DFT results

In0.25Ga0.75As0.8125P0.1875/AlAs on GaAs(001) / HSE06 with spin–orbit coupling / conduction band discontinuity ΔEc (positive if higher in AlAs): 0.243 eV / valence band discontinuity ΔEv (positive if higher in In0.25Ga0.75As0.8125P0.1875): 0.563 eV / calculated band gap Eg of In0.25Ga0.75As0.8125P0.1875: 1.17 eV / calculated band gap Eg of AlAs: 1.97 eV
melt-quenched amorphous O0.6667Ti0.3333, Rh_Ti / HSE06 (remark: this method missed its lab check; a learned potential made the glass) / std. dev. over sites, vertical level vs. VBM, +1 → 0: 0.37 eV / std. dev. over sites, vertical level vs. VBM, 0 → +1: 0.12 eV / std. dev. over sites, vertical level vs. VBM, 0 → -1: 0.24 eV / std. dev. over sites, vertical level vs. VBM, -1 → 0: 0.17 eV / std. dev. over sites, vertical level vs. VBM, -2 → -1: 0.21 eV / std. dev. over sites, vertical level vs. VBM, -3 → -2: 0.57 eV
ordered Ba0.5Ca0.5AuIn in P-3m1, no. 164 / r2SCAN / wavelength of the dip in reflectivity: 650 nm / dip reflectivity R_dip: 56 %
LaAuS2 in C2/m, no. 12 / r2SCAN+rVV10 shifted to the HSE06 gap / calculated blueshift of the absorption onset from the bandgap: 0.60 eV / energy at which direct absorption first reaches 10 per micrometre: 3.20 eV / coefficient of direct absorption for 589 nm light: 0.00 per μm / ideal solar cell efficiency for a 0.5 μm thick absorber with direct absorption only: 5.8 %
Nb2MoRu in Fm-3m, no. 225 / HSE06 / volume per atom: 16.0 Å³ per atom
Ni2FeAsO6 in R3, no. 146 / r2SCAN+U shifted to the HSE06 gap / n∞: 2.17 / ion-clamped dielectric constant: 4.72 / refractive index n (λ = 589 nm): 2.27 / birefringence Δn at long wavelengths: 0.028 / 589 nm birefringence: 0.034 / reciprocal dispersive power: 14
Cs2H2FCl3 in Fmm2, no. 42, +2.4% axial strain in the [100] direction / PBEsol (remark: without LO-TO splitting) / highest Γ-point phonon frequency: 2609 cm-1
Bi2(SeO3)2(SeO4) in C2/c, no. 15, F_O, at (0.21, 0.4, 0.02), Wyckoff 8f / r2SCAN with HSE06 band edges / ZPL position for electron capture by a center of charge +1: 2.66 eV / E_rel (e⁻ capture at q = +1): 1.88 eV / ⟨ħω⟩ (e⁻ capture, initial q = +1): 40 meV / lower bound on the HR factor for electron capture at charge +1: 47.7 / classical CC-diagram barrier to nonradiative electron trapping by a defect of charge +1: 0.08 eV
β-Ga2O3 in C2/m, Ge on Ga's site next to Zn on Ga's site / r2SCAN / ΔE relative to the closest pair (lowest found, q = 0, d = 4.34 Å): 0.25 eV
InGeSe in R-3m, no. 166 / r2SCAN+rVV10, from the elastic constants / polycrystalline longitudinal sound velocity: 3.39 km/s / vt (polycrystal): 1.95 km/s / Debye temperature θD calculated from elastic constants: 207 K
Ni3Sn2Bi in Cmcm / PBEsol / ΔEf: -0.23 eV/atom
WPd6Al in P4/mmm, no. 123 / r2SCAN / G-modulus: 86.8 GPa / Young's modulus: 228 GPa / Poisson ratio: 0.32 / density: 12 g/cm3 / inverse volume compressibility: 207 GPa / universal elastic anisotropy index: 0.39